Computed values

In2 Mg8 Pd1 (I4/mmm, no. 139)
functional: r2SCAN meta-GGA
unscreened plasma energy of free electrons: 5.36 eV
least unscreened plasma energy over polarisations: 4.43 eV
lowest plasmon: 11.27 eV
plasmonic quality −ε1/ε2 at 633 nm: 0.93
sunlight absorbed by an opaque piece: 23 %
daylight through a 10 nm film: 15 %

Ge2 P1 Te3 Y6 (C2/m, no. 12)
functional: r2SCAN+rVV10
unscreened plasma energy of free electrons: 3.00 eV
least unscreened plasma energy over polarisations: 2.64 eV
lowest plasmon: 0.79 eV
interband onset: 0.75 eV
width of clear window above plasmon: 0.00 eV
sunlight absorbed by an opaque piece: 64 %

SrLa3Ge8 (P-4m2)
functional: r2SCAN meta-GGA
unscreened plasma energy of free electrons: 3.40 eV
least unscreened plasma energy over polarisations: 3.22 eV
lowest plasmon: 13.68 eV
plasmonic quality −ε1/ε2 at 633 nm: 0.34
sunlight absorbed by an opaque piece: 41 %
daylight through a 10 nm film: 29 %

As1 Cu1 P1 Sr2 (Pmmn, no. 59)
functional: r2SCAN+rVV10
unscreened plasma energy of free electrons: 2.59 eV
least unscreened plasma energy over polarisations: 0.86 eV
lowest plasmon: 1.65 eV
width of clear window above plasmon: 0.00 eV
sunlight absorbed by an opaque piece: 65 %
daylight through a 10 nm film: 58 %

C1 Co1 Rh2 Sc1 (P4/mmm, no. 123)
functional: r2SCAN meta-GGA
unscreened plasma energy of free electrons: 1.81 eV
lowest plasmon: 13.70 eV
sunlight absorbed by an opaque piece: 47 %
daylight through a 10 nm film: 18 %
width of hyperbolic range: 0.00 eV
mean interband ε2 from 800 to 2500 nm: 32

Ge4 Nb1 Ta1 (C2/m, no. 12)
functional: r2SCAN meta-GGA
unscreened plasma energy of free electrons: 5.54 eV
least unscreened plasma energy over polarisations: 4.58 eV
lowest plasmon: 19.41 eV
sunlight absorbed by an opaque piece: 42 %
daylight through a 10 nm film: 17 %
width of hyperbolic range: 0.00 eV

Ag1 Mg6 Rh2 (P-3m1, no. 164)
functional: r2SCAN meta-GGA
unscreened plasma energy of free electrons: 5.55 eV
least unscreened plasma energy over polarisations: 5.29 eV
lowest plasmon: 11.97 eV
plasmonic quality −ε1/ε2 at 633 nm: 0.39
sunlight absorbed by an opaque piece: 33 %
daylight through a 10 nm film: 34 %

TaZn (P4/mmm)
functional: r2SCAN meta-GGA
unscreened plasma energy of free electrons: 3.90 eV
least unscreened plasma energy over polarisations: 3.38 eV
lowest plasmon: 18.62 eV
sunlight absorbed by an opaque piece: 45 %
daylight through a 10 nm film: 23 %
width of hyperbolic range: 0.00 eV

VFeIr2 (P4/mmm)
functional: r2SCAN meta-GGA
unscreened plasma energy of free electrons: 5.40 eV
least unscreened plasma energy over polarisations: 4.84 eV
sunlight absorbed by an opaque piece: 35 %
daylight through a 10 nm film: 9 %
width of hyperbolic range: 0.00 eV
mean interband ε2 from 800 to 2500 nm: 39

Cu6 Mg1 O8 (Fm-3m, no. 225)
functional: r2SCAN meta-GGA
unscreened plasma energy of free electrons: 1.53 eV
lowest plasmon: 1.28 eV
width of clear window above plasmon: 0.00 eV
sunlight absorbed by an opaque piece: 71 %
daylight through a 10 nm film: 55 %
mean interband ε2 from 800 to 2500 nm: 8.9

Cu2 Ga3 Ni1 Sc2 Zr1 (Amm2, no. 38)
functional: r2SCAN meta-GGA
unscreened plasma energy of free electrons: 3.30 eV
least unscreened plasma energy over polarisations: 1.84 eV
lowest plasmon: 14.75 eV
sunlight absorbed by an opaque piece: 45 %
daylight through a 10 nm film: 21 %
width of hyperbolic range: 0.00 eV

La2 Pd1 Pt3 Zn4 (P-4m2, no. 115)
functional: r2SCAN meta-GGA
unscreened plasma energy of free electrons: 4.30 eV
least unscreened plasma energy over polarisations: 3.74 eV
lowest plasmon: 10.93 eV
plasmonic quality −ε1/ε2 at 633 nm: 0.47
sunlight absorbed by an opaque piece: 38 %
daylight through a 10 nm film: 35 %

Al2 Nb1 Pd1 (P4/mmm, no. 123)
functional: r2SCAN meta-GGA
unscreened plasma energy of free electrons: 4.54 eV
least unscreened plasma energy over polarisations: 4.41 eV
lowest plasmon: 17.68 eV
sunlight absorbed by an opaque piece: 42 %
daylight through a 10 nm film: 23 %
width of hyperbolic range: 0.00 eV

Cu1 Pd2 Se2 (Ibam, no. 72)
functional: r2SCAN meta-GGA
unscreened plasma energy of free electrons: 3.35 eV
least unscreened plasma energy over polarisations: 2.49 eV
lowest plasmon: 17.34 eV
plasmonic quality −ε1/ε2 at 633 nm: 0.32
sunlight absorbed by an opaque piece: 42 %
daylight through a 10 nm film: 39 %

Ba2Ga2Ge2P (C2/m)
functional: r2SCAN meta-GGA
unscreened plasma energy of free electrons: 2.98 eV
least unscreened plasma energy over polarisations: 1.28 eV
lowest plasmon: 11.97 eV
sunlight absorbed by an opaque piece: 49 %
daylight through a 10 nm film: 25 %
width of hyperbolic range: 0.19 eV

Mg1 Sn1 Zn1 (P6<sub>3</sub>mc, no. 186)
functional: r2SCAN meta-GGA
unscreened plasma energy of free electrons: 4.23 eV
least unscreened plasma energy over polarisations: 4.17 eV
lowest plasmon: 12.90 eV
sunlight absorbed by an opaque piece: 39 %
daylight through a 10 nm film: 6 %
width of hyperbolic range: 0.00 eV

P4 Sc1 Y3 (Cmmm, no. 65)
functional: r2SCAN meta-GGA
unscreened plasma energy of free electrons: 1.89 eV
lowest plasmon: 0.51 eV
width of clear window above plasmon: 0.28 eV
sunlight absorbed by an opaque piece: 62 %
daylight through a 10 nm film: 38 %
width of hyperbolic range: 0.00 eV

Ga1 La2 Pt1 (P2<sub>1</sub>/m, no. 11)
functional: r2SCAN meta-GGA
unscreened plasma energy of free electrons: 3.12 eV
least unscreened plasma energy over polarisations: 2.61 eV
lowest plasmon: 12.26 eV
plasmonic quality −ε1/ε2 at 633 nm: 0.52
sunlight absorbed by an opaque piece: 41 %
daylight through a 10 nm film: 38 %

Hf15 Zr1 (P-6m2, no. 187)
functional: r2SCAN meta-GGA
unscreened plasma energy of free electrons: 4.10 eV
lowest plasmon: 9.22 eV
sunlight absorbed by an opaque piece: 42 %
daylight through a 10 nm film: 17 %
width of hyperbolic range: 0.00 eV
mean interband ε2 from 800 to 2500 nm: 30

P2 Pd7 Zn1 (I4/mmm, no. 139)
functional: r2SCAN meta-GGA
unscreened plasma energy of free electrons: 4.68 eV
least unscreened plasma energy over polarisations: 4.46 eV
lowest plasmon: 16.42 eV
plasmonic quality −ε1/ε2 at 633 nm: 0.37
sunlight absorbed by an opaque piece: 40 %
daylight through a 10 nm film: 28 %

Sc3As2Te (I4/mmm)
functional: r2SCAN meta-GGA
unscreened plasma energy of free electrons: 3.90 eV
least unscreened plasma energy over polarisations: 3.73 eV
lowest plasmon: 17.14 eV
sunlight absorbed by an opaque piece: 61 %
daylight through a 10 nm film: 40 %
width of hyperbolic range: 0.00 eV

Ni1 Sn5 Y3 (P-62m, no. 189)
functional: r2SCAN meta-GGA
unscreened plasma energy of free electrons: 3.90 eV
least unscreened plasma energy over polarisations: 3.14 eV
lowest plasmon: 13.69 eV
plasmonic quality −ε1/ε2 at 633 nm: 0.13
sunlight absorbed by an opaque piece: 40 %
daylight through a 10 nm film: 22 %

Cu3 Pd4 Zr2 (C2/m, no. 12)
functional: r2SCAN meta-GGA
unscreened plasma energy of free electrons: 3.57 eV
least unscreened plasma energy over polarisations: 3.01 eV
lowest plasmon: 11.40 eV
sunlight absorbed by an opaque piece: 46 %
daylight through a 10 nm film: 21 %
width of hyperbolic range: 0.00 eV

Sr2Rh2Ga (Immm)
functional: r2SCAN meta-GGA
unscreened plasma energy of free electrons: 4.35 eV
least unscreened plasma energy over polarisations: 2.94 eV
lowest plasmon: 6.76 eV
sunlight absorbed by an opaque piece: 47 %
daylight through a 10 nm film: 36 %
width of hyperbolic range: 0.25 eV